Formula & Space group & Case & Method & Refractive index at 589 nm including excitonic effects & experiment \\
\hline
Zr2La2O7 & C2/m & - & HSE06+BSE & 1.992 & - \\
CaZrGeO5 & C2/c & -0.8% biaxial strain in the (001) plane & HSE06+BSE & 2.007 & - \\
BiSbO3 & Pna2_1 & - & HSE06+BSE & 2.479 & - \\
Al2GaInN4 & P-42m & - & HSE06+BSE & 2.432 & - \\
IrCdNaH6 & F-43m & at 7.5 GPa & HSE06+BSE & 2.430 & - \\
B3 MgSe & - & +2% biaxial strain in the (110) plane & HSE06+BSE & 2.466 & unstrained MgSe (rock salt, Fm-3m): refractive index 2.44 (at 589 nm) \\
SnF2 & P4/nmm & on the lattice of PbF2 & HSE06+BSE & 2.337 & - \\
Mg3S2Se & Immm & - & G0W0+BSE & 2.439 & - \\
PtLi2H6 & Fm-3m & +2% uniaxial strain along [110], other dimensions held & HSE06+BSE & 2.247 & - \\